Rb4Se3S (P3m1) was studied in PBE0, where its unit-cell volume equals 305.3 Å³ and its number of atoms in the cell equals 8.
CdHgTe2 (P4/mmm) was studied in DFT (PBEsol), where its unit cell volume equals 108.4 Å³ and its number of formula units Z equals 1.
Ge3 S2 Se6 Sn1 (Pm) was studied in rVV10, where its unit cell volume equals 283.6 Å³ and its number of formula units Z equals 1.
Within optB88-vdW, Hf1 Pt1 S4 (P-3m1) is found to have a cell volume (Z = 1) of 125.1 Å³.
Within PET-MAD-S 1.6 (machine-learned potential), cadmium monosulfide (CdS) (P3$_1$21) is found to have a cell volume of 132.9 Å³ and a number of formula units Z of 3.
Ba3 O9 Ru2 V1 (P6$_3$/mmc) was studied in PBE+U, where its volume of the unit cell (Z = 2) equals 403.8 Å³.
Mn2 O4 Pb1 (C222$_1$) was studied in r²SCAN+U+rVV10, where its unit cell volume (Z = 4) equals 341.9 Å³.
Within DFT-LDA, Se4 Ti1 Zr1 (P-3m1) is found to have a unit cell volume of 129.5 Å³ and a number of formula units Z of 1.
Within PET-OMat-S (machine-learned potential), Ba2Ca2Ag3AuBi4 (Cm) is found to have a volume of the unit cell of 733.8 Å³ and a number of atoms in the cell of 24.
CoInO3 (Pnma) was studied in DFT (PBE), where its volume of the conventional unit cell equals 202.8 Å³, its number of atoms in the cell equals 20 and its volume per atom equals 10.14 Å³.
Ba3CaZn2N2Sb2 (Pm) was studied in MACE-MPA-0 (machine-learned potential), where its unit-cell volume equals 272.8 Å³ and its number of formula units Z equals 1.
Within DFT (PBEsol), Ba3 Ca4 (I4/mmm) is found to have a unit cell volume of 667.3 Å³ and a number of atoms in the cell of 14.
Mn1 O6 Sn2 (Pbcn) was studied in HSE06 hybrid DFT, where its volume of the unit cell (36 atoms) equals 388.8 Å³.
Within r2SCAN meta-GGA, O8 Si3 Sn1 (C2) is found to have a unit cell volume of 363.6 Å³ and a number of formula units Z of 2.
Mg4NiRh6As6 (P42/mmc) was studied in r2SCAN meta-GGA, where its cell volume V (34 atoms) equals 522.6 Å³.
LaAuGa6 (P4/mmm) was studied in HSE12s, where its unit cell volume (Z = 1) equals 159.5 Å³.